First-principles data

Gd3AuO6 (P-1)
functional: r2SCAN meta-GGA
formation energy per atom: -2.90 eV per atom

MgBeZn2S4 (R3m, no. 160)
functional: DFT (PBEsol)
formation energy per atom: -0.99 eV per atom